{"formula": "AgBa2LiTe4", "sg": "P-4m2, No. 115", "xc": "r2SCAN+rVV10", "volume of the conventional unit cell [Å³]": 251.3, "number of atoms in the cell": 8}
{"formula": "InN2Sc", "sg": "P3m1, No. 156", "xc": "DFT (PBEsol)", "volume of the conventional unit cell [Å³]": 117.0, "number of formula units Z": 2}
{"formula": "matlockite-type BaClF", "sg": "P4/nmm, No. 129", "xc": "DFT (r2SCAN)", "volume of the conventional unit cell [Å³]": 140.5, "number of formula units Z": 2}
{"formula": "NaCl-type AsPr", "xc": "revPBE", "volume of the conventional unit cell [Å³]": 230.1, "number of formula units Z": 4}
{"formula": "LiScRhP", "sg": "F-43m", "xc": "PET-MAD-S 1.6 (machine-learned potential)", "volume of the conventional unit cell [Å³]": 224.8, "number of formula units Z": 4}
{"formula": "AlBr2P2Sb", "sg": "P2/m, No. 10", "xc": "PET-MAD-S 1.6 (machine-learned potential)", "volume of the conventional unit cell (6 atoms) [Å³]": 144.4}
{"formula": "Ce3Li3S8Ti", "sg": "R-3m, No. 166", "xc": "DFT (r2SCAN)", "volume of the conventional unit cell (hexagonal axes, 45 atoms) [Å³]": 1013}
{"formula": "AgCNO", "sg": "R3m, No. 160", "xc": "DFT (PBE)", "volume of the conventional unit cell (hexagonal axes) [Å³]": 193.3, "number of atoms in the cell": 12}
{"formula": "Cu2Nb2O11Ta2", "sg": "C2/c, No. 15", "xc": "r2SCAN+U", "volume of the conventional unit cell (Z = 4) [Å³]": 837.1}
{"formula": "HoRhIrSi2", "sg": "P4/nmm", "xc": "DFT (r2SCAN)", "volume of the conventional unit cell [Å³]": 161.6, "number of atoms in the cell": 10}
{"formula": "F6FeY", "sg": "R-3, No. 148", "xc": "r2SCAN+U", "volume of the conventional unit cell (hexagonal axes) [Å³]": 377.5, "number of atoms in the cell": 24}
{"formula": "KS4SiYb", "sg": "P21, No. 4", "xc": "r2SCANh", "volume of the conventional unit cell [Å³]": 342.0, "number of atoms in the cell": 14}
{"formula": "BaCu2Ga", "sg": "R-3m", "xc": "DFT (r2SCAN)", "volume of the conventional unit cell (hexagonal axes) [Å³]": 269.6, "number of atoms in the cell": 12}
{"formula": "Ta2WSi6", "sg": "C222", "xc": "DFT (r2SCAN)", "volume of the conventional unit cell [Å³]": 252.7, "number of formula units Z": 2}
{"formula": "HgZnS2", "sg": "P3m1", "xc": "PET-MAD-S 1.6 (machine-learned potential)", "volume of the conventional unit cell [Å³]": 90.64, "number of formula units Z": 1, "volume per atom [Å³]": 22.66}
{"formula": "AsSTa4", "sg": "P4mm, No. 99", "xc": "DFT (r2SCAN)", "volume of the conventional unit cell [Å³]": 105.2, "number of formula units Z": 1}
{"formula": "LiO2Y", "sg": "P63/mmc, No. 194", "xc": "DFT (LDA)", "volume of the conventional unit cell (Z = 2) [Å³]": 115.0}
{"formula": "GeHg2P4Sn", "sg": "I-4, No. 82", "xc": "DFT (r2SCAN)", "volume of the conventional unit cell (16 atoms) [Å³]": 382.2}
{"formula": "AgAlAs4Ge2", "sg": "I-4, No. 82", "xc": "DFT (r2SCAN)", "volume of the conventional unit cell (16 atoms) [Å³]": 375.7}
{"formula": "Ag2BaMg2Sr", "sg": "Cmcm, No. 63", "xc": "DFT (PBEsol)", "volume of the conventional unit cell [Å³]": 690.7, "number of atoms in the cell": 24}
{"formula": "Cu5O4Tl3", "sg": "C2, No. 5", "xc": "MACE-MPA-0 (machine-learned potential)", "volume of the conventional unit cell [Å³]": 455.2, "number of formula units Z": 2, "volume per atom [Å³]": 18.97}
{"formula": "SbSeU", "sg": "P4/nmm, No. 129", "xc": "SevenNet-0 (machine-learned potential)", "volume of the conventional unit cell (Z = 2) [Å³]": 150.5}
{"formula": "AgNi2Sn", "sg": "Fm-3m, No. 225", "xc": "PET-OMAD-S (machine-learned potential)", "volume of the conventional unit cell [Å³]": 224.7, "number of atoms in the cell": 16, "volume per atom [Å³]": 14.04}
{"formula": "CdIn4Se7", "sg": "C2/c, No. 15", "xc": "DFT (r2SCAN)", "volume of the conventional unit cell [Å³]": 1484, "number of formula units Z": 4, "volume per atom [Å³]": 30.92}